HfNiP (space group Pnma) was studied in r²SCAN, from the optical spectrum, where its free-carrier plasma frequency ω_p equals 2.77 eV.
HfZrMnRh (space group P4mm) was studied in r2SCAN, where its Fermi-level DOS including spin-orbit effects equals 0.21 per eV per atom and its cohesive energy including spin-orbit coupling equals 5.52 eV atom⁻¹.
Zr5AlSb2 (space group I4/mcm) was studied in r2SCAN, where its bare conduction-electron plasma energy E_p equals 2.75 eV, its smallest eigenvalue of the unscreened plasma frequency tensor equals 1.87 eV, its energy of the lowest-lying plasmon equals 17.13 eV, its solar-weighted absorptance of an optically thick sample equals 46 %, its luminous transmittance of a 10 nm thick film equals 32 % and its width of the hyperbolic frequency range equals 0.00 eV.
Within r²SCAN and r²SCAN+rVV10, Ba3Sb2P (space group P-62m) (remark: signs depend on the cell's orientation) is found to have a Pockels tensor component r11 (electronic part) of 1.58 pm/V.
Within r²SCAN+rVV10, the P-3m1 SrMg2As2 (10-11)/P-42_1m BaS3 (101) interface, fit 2 is found to have an ideal work of separation of 0.643 J/m², a shortest nearest-neighbour distance across the interface of 2.29 Å and an interface dipole Δ of 0.0302 eV.
Within optB88-vdW, MnCu (space group P4/mmm) is found to have a magnetic moment of 0.00 Bohr magnetons per atom.
Within r2SCAN, Eu2Pt3Si5 (space group Ibam) is found to have a density of 9.73 g/cc.
YMgGa (space group P6_3mc) (at 4 GPa) was studied in PBEsol, where its lowest zone-center optical phonon frequency (negative if imaginary) equals 61.43 cm^-1.
Within r²SCAN+rVV10, the neutral Se vacancy in Y2MgCd3As2Se4 (space group Pm) (Se-rich) is found to have a defect formation enthalpy ΔH_f of 3.57 eV.
Within r2SCAN, the Ti3Cu4/Ge (111) interface is found to have a γ_int of -0.28 J/m².
Within r2SCAN, G-phase Nb6Fe16Si7 is found to have a K_0 of 181 GPa.
Within r2SCAN, the (1-11) surface of Y5Th3B20 (space group P1) is found to have an E_surf of 1.60 J/m².
Na on Ti's site in CsNaTiO3 (space group Cmcm) (in the growth that favours it most) was studied in r²SCAN with HSE06 band edges (remark: further charges may be stable), where its formation energy (E_F = E_g/2) equals 1.99 eV.
Nb3MoC4 (space group R-3m) was studied in PBEsol, where its E_form equals -0.46 eV atom⁻¹.
Within r2SCAN, PrOF (space group R-3m) is found to have an effective mass of electrons in the (001) plane of 0.81 m_e.
Sc6Al2O (space group Fm-3m) was studied in HSE03 (remark: without LO-TO splitting), where its highest-frequency Γ mode without LO–TO splitting equals 423 cm^-1.
Zr2IrGe (space group P2_1/m) was studied in r2SCAN, where its DOS at the Fermi level equals 0.82 per eV per atom.
the I4/mcm Ni2B (101)/Cmc2_1 BaMgF4 (010) interface was studied in r²SCAN+rVV10, where its shortest nearest-neighbour distance across the interface equals 2.04 Å and its interface dipole Δ equals 1.10 eV.
Electrons in LaTiSbO6 (space group P312) was studied in HSE06 + SOC, where its maximum power factor per unit relaxation time (PF/τ) at 300 K equals 4.6 ×10¹⁰ W/(m K² s), its maximum power factor per unit relaxation time (PF/τ) at 600 K equals 11 ×10¹⁰ W/(m K² s) and its maximum power factor per unit relaxation time (PF/τ) at 900 K equals 16 ×10¹⁰ W/(m K² s).
Within r2SCAN, LiSeH (space group Ama2) is found to have a shortest H–Se distance of 1.47 Å and a shortest Li–Se distance of 2.62 Å.
Within r2SCAN, ordered Sn0.5Ge0.5F3 (space group C2/c) is found to have an elastic tensor component C44 of 22.4 GPa, an elastic tensor component C55 of 29.5 GPa, an elastic tensor component C66 of 15.3 GPa, an elastic tensor component C15 of -7.1 GPa, an elastic tensor component C25 of 13.3 GPa and an elastic tensor component C35 of 8.3 GPa.
Within r2SCAN, NaCu4Zn5Sn2(201) surface (space group P4/mbm) is found to have an E_surf of 0.80 J/m².
NiV2O6 (nickel metavanadate) (space group C2/c) was studied in r²SCAN+U, where its O rms displacement from equilibrium along a, ⟨u_a²⟩^(1/2), at 298 K equals 0.110 Å, its rms displacement of O along the b axis at 298 K equals 0.133 Å and its u_rms of O along c at 298 K equals 0.112 Å.
Within r2SCAN, MoO3 (molybdenum trioxide) (space group P6_3) is found to have a vibrational Helmholtz free energy at 50 K of 77 meV per atom, a vibrational Helmholtz free energy at 100 K of 75 meV per atom, a vibrational Helmholtz free energy at 200 K of 67 meV per atom, a vibrational Helmholtz free energy at 298 K of 52 meV per atom, a vibrational Helmholtz free energy at 600 K of -28 meV per atom and a vibrational Helmholtz free energy at 1000 K of -187 meV per atom.